Calculated properties

[r2SCAN+rVV10] HgAgKBr5 (#15): energy above the ground-state hull = 57 meV atom⁻¹, E_coh per atom = 2.31 eV/atom, total DOS at the Fermi energy = 0.23 per eV per atom, unrenormalized Sommerfeld coefficient γ_0 = 4.32 mJ/(mol K²), mass density = 4.80 g/cm³, spin-orbit-corrected formation energy per atom = -0.778 eV/atom
[r2SCAN] FeNi (Pmmn): energy above the ground-state hull = 62 meV atom⁻¹, E_coh per atom = 4.70 eV/atom, total DOS at the Fermi energy = 0.68 per eV per atom, unrenormalized Sommerfeld coefficient γ_0 = 3.22 mJ/(mol K²), mass density = 8.45 g/cm³; vs lab value: FeNi (tetrataenite, P4/mmm): density 8.275 g/cm³ (calculated from cell)
[r2SCAN] In2Zn (#140): energy above the ground-state hull = 38 meV atom⁻¹, E_coh per atom = 2.06 eV/atom, total DOS at the Fermi energy = 0.37 per eV per atom, unrenormalized Sommerfeld coefficient γ_0 = 2.64 mJ/(mol K²), mass density = 7.39 g/cm³
[PBEsol+DMFT] CoNi3 (#194): Sommerfeld coefficient γ = 91.16 mJ/(mol K²)
[r2SCAN] BiPd4As3 (#44): energy above the ground-state hull = 36 meV atom⁻¹, E_coh per atom = 3.72 eV/atom, total DOS at the Fermi energy = 0.42 per eV per atom, unrenormalized Sommerfeld coefficient γ_0 = 7.84 mJ/(mol K²), mass density = 9.66 g/cm³, spin-orbit-corrected formation energy per atom = -0.292 eV/atom
[r2SCAN] Er2Mo2C3 (C2/m): energy above the ground-state hull = 34 meV atom⁻¹, total DOS at the Fermi energy = 0.35 per eV per atom, unrenormalized Sommerfeld coefficient γ_0 = 5.74 mJ/(mol K²), mass density = 9.22 g/cm³
[r2SCAN] β-K2SO4-type Tl2SeO4: constant-volume heat capacity (Cv, 50 K) = 77.0 J/(mol K), constant-volume heat capacity (Cv, 100 K) = 99.4 J/(mol K), constant-volume heat capacity (Cv, 200 K) = 125.3 J/(mol K), constant-volume heat capacity (Cv, 298 K) = 141.4 J/(mol K), constant-volume heat capacity (Cv, 600 K) = 163.1 J/(mol K), constant-volume heat capacity (Cv, 1000 K) = 170.1 J/(mol K)
[r2SCAN] SnRh4Sc5 (#123): energy above the ground-state hull = 39 meV atom⁻¹, E_coh per atom = 5.48 eV/atom, total DOS at the Fermi energy = 0.30 per eV per atom, unrenormalized Sommerfeld coefficient γ_0 = 7.0 mJ/(mol K²), mass density = 7.02 g/cm³, spin-orbit-corrected formation energy per atom = -0.962 eV/atom
[r2SCAN] RuCr2Nb3 (#123): energy above the ground-state hull = 111 meV atom⁻¹, E_coh per atom = 5.48 eV/atom, total DOS at the Fermi energy = 0.47 per eV per atom, unrenormalized Sommerfeld coefficient γ_0 = 6.72 mJ/(mol K²), mass density = 8.85 g/cm³
[r2SCAN+U] FeYF5 (#15): constant-volume heat capacity (Cv, 50 K) = 35.0 J/(mol K), constant-volume heat capacity (Cv, 100 K) = 81.9 J/(mol K), constant-volume heat capacity (Cv, 200 K) = 131.6 J/(mol K), constant-volume heat capacity (Cv, 298 K) = 151.2 J/(mol K), constant-volume heat capacity (Cv, 600 K) = 168.0 J/(mol K), constant-volume heat capacity (Cv, 1000 K) = 172.2 J/(mol K)
[PBEsol+DMFT] SnTi2P (#194): Sommerfeld coefficient γ = 12.664 mJ/(mol K²)
[r2SCAN] Tl3La5 (#140): energy above the ground-state hull = 0.0 meV atom⁻¹, E_coh per atom = 3.72 eV/atom, total DOS at the Fermi energy = 0.72 per eV per atom, unrenormalized Sommerfeld coefficient γ_0 = 13.60 mJ/(mol K²), mass density = 8.15 g/cm³, spin-orbit-corrected formation energy per atom = -0.529 eV/atom
[r2SCAN] Ga9Fe13 (#12): energy above the ground-state hull = 25 meV atom⁻¹, E_coh per atom = 4.01 eV/atom, total DOS at the Fermi energy = 0.42 per eV per atom, unrenormalized Sommerfeld coefficient γ_0 = 21.6 mJ/(mol K²), mass density = 7.84 g/cm³
[PBEsol+DMFT] MoW2Ta3 (#65), (0 1 0) slab, 13.6 Å slab: Sommerfeld coefficient γ = 11.322 mJ/(mol K²)
[r2SCAN] CaZn3Al2 (P6/mmm): energy above the ground-state hull = 92 meV atom⁻¹, E_coh per atom = 2.49 eV/atom, total DOS at the Fermi energy = 0.29 per eV per atom, unrenormalized Sommerfeld coefficient γ_0 = 4.08 mJ/(mol K²), mass density = 4.51 g/cm³
[PBEsol+DMFT] Co2TiZr (#225): Sommerfeld coefficient γ = 20.096 mJ/(mol K²)
[r2SCAN] TiPN3 (#38): constant-volume heat capacity (Cv, 50 K) = 5.5 J/(mol K), constant-volume heat capacity (Cv, 100 K) = 22.0 J/(mol K), constant-volume heat capacity (Cv, 200 K) = 54.0 J/(mol K), constant-volume heat capacity (Cv, 298 K) = 76.5 J/(mol K), constant-volume heat capacity (Cv, 600 K) = 107.0 J/(mol K), constant-volume heat capacity (Cv, 1000 K) = 117.5 J/(mol K)
[r2SCAN] MnCa2As2 (#72): lattice vibrational entropy at 50 K = 17.0 J/(mol K), lattice vibrational entropy at 100 K = 58.0 J/(mol K), lattice vibrational entropy at 200 K = 126.5 J/(mol K), lattice vibrational entropy at 298 K = 172.0 J/(mol K), lattice vibrational entropy at 600 K = 257.0 J/(mol K), lattice vibrational entropy at 1000 K = 320.0 J/(mol K)
[r2SCAN] Cu2SiSeS2 (Imm2): constant-volume heat capacity (Cv, 50 K) = 39.6 J/(mol K), constant-volume heat capacity (Cv, 100 K) = 79.2 J/(mol K), constant-volume heat capacity (Cv, 200 K) = 118.2 J/(mol K), constant-volume heat capacity (Cv, 298 K) = 133.2 J/(mol K), constant-volume heat capacity (Cv, 600 K) = 145.2 J/(mol K), constant-volume heat capacity (Cv, 1000 K) = 148.2 J/(mol K)
[r2SCAN] Zn6Pd5Ca3 (#59): energy above the ground-state hull = 37 meV atom⁻¹, E_coh per atom = 3.13 eV/atom, total DOS at the Fermi energy = 0.39 per eV per atom, unrenormalized Sommerfeld coefficient γ_0 = 12.7 mJ/(mol K²), mass density = 6.88 g/cm³
[r2SCAN] CoLa2Si2 (#12): energy above the ground-state hull = 81 meV atom⁻¹, E_coh per atom = 5.01 eV/atom, total DOS at the Fermi energy = 0.51 per eV per atom, unrenormalized Sommerfeld coefficient γ_0 = 6.00 mJ/(mol K²), mass density = 5.88 g/cm³
[r2SCAN] Nb2TiB6 (#191): energy above the ground-state hull = 0.0 meV atom⁻¹, E_coh per atom = 6.96 eV/atom, total DOS at the Fermi energy = 0.24 per eV per atom, unrenormalized Sommerfeld coefficient γ_0 = 5.04 mJ/(mol K²), mass density = 6.12 g/cm³
[r2SCAN] Ru4MnCr (#38): energy above the ground-state hull = 90 meV atom⁻¹, E_coh per atom = 5.28 eV/atom, total DOS at the Fermi energy = 0.86 per eV per atom, unrenormalized Sommerfeld coefficient γ_0 = 12.12 mJ/(mol K²), mass density = 10.59 g/cm³
[r2SCAN] IrZrP (#62): energy above the ground-state hull = 0.0 meV atom⁻¹, E_coh per atom = 6.66 eV/atom, total DOS at the Fermi energy = 0.13 per eV per atom, unrenormalized Sommerfeld coefficient γ_0 = 0.93 mJ/(mol K²), mass density = 11.32 g/cm³, spin-orbit-corrected formation energy per atom = -1.246 eV/atom